{"formula": "Cu2ZnSiTe4", "sg": "I-4", "case": "temperature: 300, grain: 50", "xc": "r²SCAN", "κ_L,c(300 K) from DFT (r2SCAN) + phonon BTE [W m-1 K-1]": 7.72, "κ_L/κ_L,bulk for a grain size of 50 nm (r2SCAN, 300 K) [%]": 35.5}
{"formula": "MgCdSe2", "sg": "P-4m2", "case": "temperature: 300, grain: 20", "xc": "r²SCAN+rVV10", "κ_L,c(300 K) from DFT (r2SCAN) + phonon BTE [W m-1 K-1]": 5.99}
{"formula": "behierite (tantalum orthoborate)", "case": "temperature: 300", "xc": "r²SCAN", "κ_L,c(300 K) from DFT (r2SCAN) + phonon BTE [W m-1 K-1]": 51.86, "lattice heat conductivity over linear thermal expansivity (λ_lat/α) at room temperature with the r2SCAN functional [MW/m]": 15.00}
{"formula": "Sc2GeTe4", "sg": "C2/m", "case": "temperature: 300", "xc": "r²SCAN+rVV10", "κ_L,c(300 K) from DFT (r2SCAN) + phonon BTE [W m-1 K-1]": 1.34}
{"formula": "Hf2TiO6", "sg": "Pbcn", "case": "temperature: 300", "xc": "r²SCAN", "κ_L,c(300 K) from DFT (r2SCAN) + phonon BTE [W m-1 K-1]": 4.48}